Calculated properties

We ran r2SCAN+U on BiGaO₃ (#161) and found that its magnetic moment is 0.00 μB per formula unit.